1. MnFe3O4 [P-1, #2], temperature: 300: self-consistent phonons (a learned potential corrected by r2SCAN+U, on DFT's structure as the potential relaxed it when warm) vibrational contribution to the free energy at 300 K from SCPH with an r2SCAN+U-corrected interatomic potential 18.7 meV atom⁻¹, vibrational entropy at 300 K by SCPH in a potential corrected to r2SCAN+U 183.2 J/(mol K), σ (anharmonicity, no ZPM, 300 K, SCPH, r²SCAN+U-corrected potential) 0.34